DFT results

crystal  symmetry  method  result
tetragonal PtLi2H4  #139  PBEsol  unit-cell volume (14 atoms) 129.0 Å³
LaNbS4  I41/a  optB88-vdW  unit-cell volume (Z = 4) 602.7 Å³
cubic HfSiO4  #216  PBE  unit-cell volume (Z = 4) 560.5 Å³; volume per atom 23.36 Å³
trigonal ZrCuTe2  #156  r²SCAN+rVV10  unit cell volume (Z = 1) 101.3 Å³; volume per atom 25.32 Å³
wolframite-type MoMnO4  #13  r²SCAN+U  unit-cell volume (Z = 2) 137.3 Å³
tetragonal ReMnNb10  #139  r²SCAN+rVV10  unit-cell volume (Z = 2) 406.7 Å³
hexagonal ZrHf2YN4  #194  r2SCAN  volume of the conventional unit cell 197.8 Å³; number of formula units Z 2; volume per atom 12.36 Å³
rhombohedral Bi2FeNaO6  #146  PET-OMat-S (machine-learned potential)  cell volume (hexagonal axes, Z = 3) 421.9 Å³
orthorhombic TaTi  #65  PET-OMAD-S (machine-learned potential)  volume of the conventional unit cell 67.92 Å³; number of atoms in the cell 4
orthorhombic InSb  #53  HSE06  unit-cell volume 447.9 Å³; number of atoms in the cell 16; volume per atom 27.99 Å³
TaNbN2  Pmm2  LDA  unit-cell volume (4 atoms) 42.01 Å³; volume per atom 10.50 Å³
tetragonal InPb2I5  #140  r²SCAN+rVV10  unit cell volume 1183 Å³; number of atoms in the cell 32; volume per atom 36.98 Å³
rhombohedral RuScSb  #166  r2SCAN  conventional cell volume (hexagonal axes, Z = 6) 371.0 Å³
L10 PdMn  #123  PBEsol  conventional cell volume (2 atoms) 27.88 Å³
YScGaAl3N6  C2  LDA  unit cell volume 234.6 Å³; number of atoms in the cell 24; volume per atom 9.773 Å³
monoclinic ordered Hf0.5Zr0.5Se2  #7  PET-OMat-S (machine-learned potential)  unit cell volume (12 atoms) 280.5 Å³
orthorhombic V3Ti  #63  PET-OMAD-S (machine-learned potential)  volume of the conventional unit cell (16 atoms) 220.2 Å³
hexagonal FeCrB4  #187  PBEsol  unit cell volume 46.19 Å³; number of formula units Z 1
Hf2TaWTc3Zn  P4mm  r2SCAN  cell volume V (8 atoms) 131.7 Å³
tetragonal Ti16N17  #87  r²SCAN+rVV10  unit cell volume 634.9 Å³; number of atoms in the cell 66
rosiaite-type PbSb2O6  -  CHGNet 0.3.0 (machine-learned potential)  cell volume V (Z = 1) 136.5 Å³
BaSrPtSi  R3m  r2SCAN  volume of the conventional unit cell (hexagonal axes) 420.7 Å³; number of atoms in the cell 12; volume per atom 35.06 Å³
hexagonal Co2Ca2Cl  #194  r2SCAN  cell volume 211.4 Å³; number of formula units Z 2
orthorhombic Ag3Re5  #35  PET-MAD-S 1.6 (machine-learned potential)  cell volume V (Z = 2) 251.1 Å³
PbSiGe2  Pmm2  rev-vdW-DF2  unit cell volume 108.8 Å³; number of atoms in the cell 4
orthorhombic ordered Ba0.0625Sr0.9375Sc2O4  #42  r2SCAN  unit cell volume 5658 Å³; number of atoms in the cell 448
hexagonal ZnTe  #186  PBEsol  volume of the conventional unit cell 112.0 Å³; number of formula units Z 2; volume per atom 27.99 Å³
monoclinic RuSbS  #14  r²SCAN+rVV10  volume of the conventional unit cell 219.8 Å³; number of formula units Z 4; volume per atom 18.32 Å³
BAsS4  I-4  r2SCAN  volume of the conventional unit cell (Z = 2) 247.2 Å³
rhombohedral TlCsO2  #166  LDA  unit cell volume (hexagonal axes) 212.7 Å³; number of formula units Z 3; volume per atom 17.72 Å³
cubic Al7Ti  #225  HSEsol  unit cell volume (32 atoms) 504.9 Å³
tetragonal Cu2CaSiP  #107  PBEsol  unit-cell volume (Z = 2) 152.7 Å³